{"compound": "ZnTe", "space_group": "F-43m", "system": "Cl on Te's site", "method": "HSE", "remark": "the host may rearrange around Cl_Te(-1)", "(+1/−1) CTL above the VBM [eV]": 1.80, "(+1/−1) CTL below the CBM [eV]": 0.44}
{"compound": "V2Ni6Rh", "space_group": "C2/m", "method": "r²SCAN", "absorption cross section per unit volume of a small sphere in water from 400 to 700 nm [μm²/μm³]": 7.8, "absorption cross section per unit volume of a small sphere in water from 700 to 1350 nm [μm²/μm³]": 2.4}
{"compound": "Na0.5K0.5TaO3–LaSc0.5Ga0.5O3 heterointerface, strained to Na0.5K0.5TaO3 (001)", "method": "a dielectric-dependent hybrid + spin-orbit coupling", "remark": "this method failed a lab check: barrier for electrons", "CBM of LaSc0.5Ga0.5O3 relative to Na0.5K0.5TaO3 [eV]": 2.889}
{"compound": "amorphous Ge₃Te₄Se₃", "method": "r²SCAN+rVV10", "remark": "a learned potential made the glass", "density [g/cm³]": 4.883, "E-modulus [GPa]": 17.485, "mean coordination": 2.620, "mean bond length [Å]": 2.538, "formation energy [eV/atom]": -0.050}
{"compound": "ZrNi2Si2 on GaAs(001)", "method": "r²SCAN with HSE06 band edges", "remark": "this method failed its lab check", "n-type SBH [eV]": 0.75, "p-type SBH [eV]": 0.48}
{"compound": "SrLaMgPN₄", "space_group": "I4̄", "method": "r²SCAN+U ΔSCF, scaled to measurement", "predicted lowest Ce³⁺ 4f → 5d excitation energy [eV]": 2.55}
{"compound": "C₁₃H₁₄N₆O₆", "space_group": "P1̄", "method": "r²SCAN + spin-orbit coupling", "valence-band spin-splitting energy [meV]": 0.00, "spin-splitting coefficient αVB [eV Å]": 0.00, "spin-orbit-induced spin splitting in the conduction band [meV]": 0.00, "coefficient α of the linear-in-k spin splitting in the conduction band [eV Å]": 0.00}
{"compound": "SrTi4O8", "space_group": "P-1", "method": "r²SCAN+U", "remark": "without LO-TO splitting", "maximum zone-center phonon frequency (no LO-TO splitting) [cm-1]": 671}
{"compound": "Sc3NbN4", "space_group": "Cmmm", "method": "SevenNet-0 (machine-learned potential)", "wavenumber of the lowest-lying optical phonon at the Brillouin zone centre (negative if imaginary) [cm-1]": 143.0}
{"compound": "CsInBr4", "space_group": "Pnma", "method": "r²SCAN+rVV10", "band center ε_4p − E_VBM of occupied Br states [eV]": -0.99}
{"compound": "MnPt₃Al", "space_group": "C2/c", "method": "r²SCAN", "calculated fundamental gap including spin–orbit effects [eV]": 0.00}
{"compound": "Cs2Ni3S4", "space_group": "Fmmm", "method": "r²SCAN", "ratio of bulk modulus to shear modulus": 2.76, "speed of longitudinal sound waves [km s⁻¹]": 2.96, "transverse wave speed cT [km s⁻¹]": 1.46, "Debye-averaged speed of sound [km s⁻¹]": 1.64, "Debye temperature [K]": 168, "theoretical minimum κL [W/mK]": 0.39}